ZnS (110) (F-43m) grown on ZnSiO3 (100) (C2/c)
functional: r2SCAN+rVV10
smallest cross-interface atomic separation: 1.96 Å